Simulation summary

GaNd3NiS7 [P6_3] was studied in r2SCAN (remark: 4f levels left out; 4f moments left out), where its gap slope with pressure equals -24.3 meV/GPa, its calculated gap slope with log volume equals 1.53 eV, its calculated least direct gap slope with log volume equals 0.94 eV, its log moment slope with log volume equals 0.10 and its hydrostatic bulk modulus equals 63.0 GPa.
B6CdHfO18Sr6 [R-3] was studied in r2SCAN, where its gap slope with pressure equals 97.4 meV/GPa, its calculated gap slope with log volume equals -7.49 eV, its calculated least direct gap slope with log volume equals -8.30 eV and its hydrostatic bulk modulus equals 76.8 GPa.